{"compound": "Au (gold)", "method": "PW91", "unit cell volume [Å³]": 72.89, "number of atoms in the cell": 4}
{"compound": "AgLa2Zn3Al4", "space_group": "P-4m2", "method": "PET-MAD-S 1.6 (machine-learned potential)", "unit cell volume [Å³]": 199.5, "number of formula units Z": 1}
{"compound": "orthorhombic Al3NPAs", "space_group": "Imm2", "method": "PBEsol", "unit-cell volume (Z = 2) [Å³]": 204.6}
{"compound": "rhombohedral TaSn2S6", "space_group": "R-3", "method": "r2SCAN+rVV10", "cell volume V (hexagonal axes) [Å³]": 612.3, "number of atoms in the cell": 27, "volume per atom [Å³]": 22.68}
{"compound": "rhombohedral NaMo6S8", "space_group": "R-3", "method": "r2SCAN", "unit cell volume (hexagonal axes, 45 atoms) [Å³]": 835.2}
{"compound": "Ta3SnC", "space_group": "Cmcm", "method": "MACE-MPA-0 (machine-learned potential)", "volume of the conventional unit cell [Å³]": 320.2, "number of formula units Z": 4}
{"compound": "In2PAs", "space_group": "P-4m2", "method": "LDA", "volume of the conventional unit cell [Å³]": 103.6, "number of formula units Z": 1, "volume per atom [Å³]": 25.91}
{"compound": "hexagonal TiRhAs", "space_group": "P-62m", "method": "PET-OMAD-S (machine-learned potential)", "unit cell volume [Å³]": 133.1, "number of atoms in the cell": 9}
{"compound": "sulvanite-type copper tantalum selenide", "method": "HSE06", "unit-cell volume [Å³]": 190.2, "number of formula units Z": 1}
{"compound": "ZrTaNbN3", "space_group": "Imm2", "method": "PET-OMat-S (machine-learned potential)", "unit cell volume (12 atoms) [Å³]": 136.0}
{"compound": "orthorhombic Ti3SiO8", "space_group": "Cmmm", "method": "SevenNet-l3i5+D3(BJ) (machine-learned potential)", "volume of the conventional unit cell (Z = 2) [Å³]": 235.6, "volume per atom [Å³]": 9.818}
{"compound": "orthorhombic Ba2BiInSe5", "space_group": "Cmc2_1", "method": "r2SCAN+rVV10", "conventional cell volume (36 atoms) [Å³]": 1093}
{"compound": "Zr3Sn", "space_group": "Pm-3m", "method": "SevenNet-l3i5 (machine-learned potential)", "unit cell volume (4 atoms) [Å³]": 89.55}
{"compound": "Mo3SeS3Te2", "space_group": "Cm", "method": "r2SCAN+rVV10", "volume of the conventional unit cell (Z = 2) [Å³]": 372.6}
{"compound": "monoclinic In2Te2ClBr", "space_group": "Cm", "method": "r2SCAN+rVV10+SOC", "volume of the conventional unit cell [Å³]": 409.3, "number of formula units Z": 2}
{"compound": "tetragonal LiLuSe2", "space_group": "I4_1/amd", "method": "HSE06", "volume of the conventional unit cell [Å³]": 356.6, "number of atoms in the cell": 16}
{"compound": "Y4Ga2Sn3Ge", "space_group": "Cm", "method": "HSE06", "unit cell volume (20 atoms) [Å³]": 490.2}
{"compound": "monoclinic LuNbO4 (lutetium orthoniobate)", "space_group": "C2/m", "method": "vdW-DF-C09", "cell volume (24 atoms) [Å³]": 354.3}
{"compound": "orthorhombic Co6Zn3Al2Ga", "space_group": "Cmmm", "method": "HSE06", "cell volume (Z = 2) [Å³]": 272.5, "volume per atom [Å³]": 11.36}
{"compound": "monoclinic Mg2CdSe3", "space_group": "Cc", "method": "r2SCAN+rVV10", "volume of the conventional unit cell (24 atoms) [Å³]": 641.3}
{"compound": "TaNbP2", "space_group": "P-6m2", "method": "PET-OMat-S (machine-learned potential)", "unit-cell volume [Å³]": 192.9, "number of formula units Z": 3}
{"compound": "monoclinic GaAl6NSb6", "space_group": "Cm", "method": "PBEsol", "cell volume V [Å³]": 709.7, "number of atoms in the cell": 28}
{"compound": "tetragonal CsKFe2O4", "space_group": "I-4", "method": "r2SCAN", "unit cell volume [Å³]": 274.1, "number of formula units Z": 2}
{"compound": "CeTi2O6", "space_group": "C2/m", "method": "r2SCAN", "cell volume V [Å³]": 223.7, "number of formula units Z": 2}